DFT results

MgCu2SiSe4 [Pmn21], C substituting for Si, 1 in 4
functional: DFT-HSE06
computed max. energy gap near EF: 1.926 eV
computed occupied-unoccupied gap: 1.926 eV

Sr2Nb2O5 [I4/mmm]
functional: DFT-r2SCAN
remark: the magnetic order is undecided
net magnetic moment μ: 0.01 μB per atom